Sr3MnTiO7 (I4mm), at 300 K | r2SCAN+U | 50% quantile of the κ$_L$-weighted phonon frequency distribution: 85 cm⁻¹ | 90% quantile of the κ$_L$-weighted phonon frequency distribution: 362 cm⁻¹
KAgSbSe$_3$ (P2$_1$/m) | r2SCAN+rVV10 | E$_{form}$: -0.51 eV per atom
LiSrP (P63/mmc) | r2SCAN, of the electrons alone, at long wavelengths | double refraction: 0.240 | refraction index: 2.641
NpO$_2$I (P2$_1$/m) | r2SCAN+rVV10 | electron effective mass m* (in-plane): 3.4 mₑ | electron effective mass m$_n$* (density of states): 8.4 mₑ | effective DOS N$_c$ (T = 300 K): 6.1e+20 cm^-3 | separation between the lowest conduction band and the next one of the same spin: 0.00 eV | hole effective mass m$_p$*: 1.3 mₑ | in-plane hole effective mass m*$_h$,∥: 0.87 mₑ
FeAu$_5$ (P$\bar{6}$2m) | r2SCAN + SOC | MAE/V: -3.19 MJ/m³ | anisotropy energy E$_{ani}$: -2.0 meV per magnetic atom | spin magnetization: 0.39 T
CsAgCl$_2$ (Cmcm), cesium-on-silver antisite defect | r2SCAN+rVV10 with HSE06 band edges | number of unpaired electrons in the +1 charge state: 1 | number of unpaired electrons in the 0 charge state: 0.00
Zr3Cu4Ge2 (P-62m), neutral Cu vacancy, site 1a at 0 0 0, Cu-rich | r2SCAN | energy of formation with atoms fixed at their unrelaxed positions: 1.42 eV | change in net magnetic moment: 0.0 μ_B
Hg$_2$Ge$_2$AsP$_3$ (C2) | HSE06 + SOC | S (undoped, 300 K): -523 μV K⁻¹ | S (undoped, 600 K): -295 μV K⁻¹ | S (undoped, 900 K): -197 μV K⁻¹
Er$_2$Te$_4$SO$_{14}$ (P$\bar{1}$) | r2SCAN shifted to the HSE06 gap | refractive index in the long-wavelength limit: 1.97 | high-frequency dielectric constant: 3.87 | refractive index at 589 nm: 2.01 | Δn(λ → ∞): 0.106 | birefringence at 589 nm: 0.117 | Abbe no.: 32
SrLaFe$_4$Si$_4$ (P4/mmm), double counting: fixed, bands: pbesol, kelvin: 600 | PBEsol+DMFT at 600 K with a fixed double counting | percentage of magnetic-ion-derived states at the poorer edge of the DMFT gap E$_g$, reported as 0 if E$_g$ is zero or set by a wide band: 0.00 %
Ba$_2$Pt$_2$Au (Immm) | r2SCAN | electronic density of states at the Fermi level N(E$_F$): 0.33 per eV per atom
K2Na4Ge2O7 (P21) | r2SCAN | electron effective mass m$_n$* (density of states): 0.44 mₑ | effective DOS N$_c$ (T = 300 K): 7.3e+18 cm^-3 | energy of the next conduction band above the lowest one: 0.05 eV | hole effective mass m$_p$*: 34 mₑ | valence band DOS mass: 21 mₑ | hole effective density of states (Nv) at room temperature: 2.5e+21 cm^-3
TiMo6Se8 (R-3) | r2SCAN | highest magnetic moment on any atom: 1.36 μ_B | spontaneous magnetization: 0.00 T | absolute spin polarisation at the Fermi level: 0.00 % | energy advantage of parallel spin alignment over the best alternative arrangement: -23 meV per magnetic atom
SrLa2S2F4 (I4/mmm), holes | r2SCAN + SOC | thermopower at 900 K for a doping level of 1e+18 cm⁻³: 772 μV K⁻¹ | thermopower at 900 K for a doping level of 1e+19 cm⁻³: 574 μV K⁻¹ | thermopower at 900 K for a doping level of 1e+20 cm⁻³: 379 μV K⁻¹ | thermopower at 900 K for a doping level of 1e+21 cm⁻³: 209 μV K⁻¹
KMoF$_6$ (Immm) | r2SCAN+U | hole effective mass along the c axis: 41 mₑ
Ta$_5$Sb$_4$/Si(110) stack | r2SCAN | specific interfacial energy: 0.89 J/m²
Mg$_7$Au$_2$In (I4/mmm) | the Boltzmann equation for a metal (r2SCAN, scaled by Ziman's formula, with PBEsol's spin-orbit correction) | phonon-limited resistivity at 77 K from the Ziman formula (r2SCAN, including any spin-orbit correction): 1.37 μΩ-cm
Sr2FeScO5 (Cmc21) | r2SCAN+U and HSE06 | highest electromechanical coupling k² in the thickness-shear mode: 3.6 % | maximum clamped-film piezoelectric constant e$_{31}$,f: 0.88 C m⁻² | maximum harvesting FOM (e$_{31}$,f)²/(ε_0ε_r): 5.6 GPa
Sr$_6$Se$_5$ (C2/m) | r2SCAN+rVV10 | average QTAIM atomic volume of Sr: 21.9 Å³ | average QTAIM atomic volume of Se: 41.9 Å³
VMnAlB2 (Amm2) | r2SCAN + SOC | orbital moment of V for a-axis magnetisation: -0.001 μ_B
MgNiPt$_2$ (Cmmm) | r2SCAN | average QTAIM atomic volume of Mg: 4.8 Å³ | average QTAIM atomic volume of Ni: 11.0 Å³ | average QTAIM atomic volume of Pt: 20.3 Å³
Pb$_4$SeS$_3$ (R$\bar{3}$m) | r2SCAN+rVV10 | calculated E$_{gap}$: 0.57 eV
Sr$_2$Mn$_2$CuAs$_2$O$_2$ (I$\bar{4}$m2) | r2SCAN | electronic density of states at the Fermi level N(E$_F$): 0.14 per eV per atom
Mg$_3$PtAu$_2$Ga$_3$ (P$\bar{6}$2m) | r2SCAN | G-modulus: 30.3 GPa | E-modulus: 82.0 GPa | Poisson ratio (ν): 0.35 | crystal density: 9.24 g/cm³ | bulk modulus B: 87.0 GPa | universal elastic anisotropy (A$_U$): 1.2